First-principles data

* SiB6 (Pm-3m): PET-OMat-S (machine-learned potential) cell volume (7 atoms) 71.09 Å³
* ScAuAg (I4mm): TM cell volume V 108.5 Å³, number of atoms in the cell 6
* ordered In0.5Ga0.5P (Pmc2_1): HSE06 volume of the conventional unit cell (8 atoms) 183.4 Å³, volume per atom 22.92 Å³
* TiSi5C6 (P3m1): PET-OMat-S (machine-learned potential) volume of the conventional unit cell (Z = 1) 131.5 Å³
* LuYO3 (P3m1): CHGNet 0.3.0 (machine-learned potential) conventional cell volume 66.44 Å³, number of formula units Z 1
* CaCdO2 (P4/mmm): MACE-MPA-0 (machine-learned potential) cell volume 58.53 Å³, number of atoms in the cell 4, volume per atom 14.63 Å³
* Cs2PdC2 (P-3m1): PBEsol conventional cell volume 141.8 Å³, number of formula units Z 1
* Nb3Au (P4/nmm): r²SCAN unit cell volume 142.8 Å³, number of formula units Z 2
* Hf2TiC2N (P3m1): PET-OMAD-S (machine-learned potential) volume of the conventional unit cell 67.44 Å³, number of atoms in the cell 6
* CdHfBi2 (R-3m): PBEsol cell volume (hexagonal axes) 323.5 Å³, number of formula units Z 3
* TiFeO3 (R3c): PET-OMat-S (machine-learned potential) unit cell volume (hexagonal axes, 30 atoms) 326.1 Å³
* Ca5Zn4Al (P4/mmm): r²SCAN unit cell volume 246.5 Å³, number of atoms in the cell 10
* HfSi2CGe2 (Cm): r²SCAN unit cell volume (Z = 2) 213.6 Å³, volume per atom 17.80 Å³
* Ra2IrO5 (Pnma): r²SCAN unit cell volume 512.3 Å³, number of formula units Z 4
* NaBaPdH3 (P6_3/mmc): r²SCAN cell volume V 193.0 Å³, number of formula units Z 2
* Sr2CoGe2O7 (C2/c): r2SCAN+U conventional cell volume (48 atoms) 702.7 Å³, volume per atom 14.64 Å³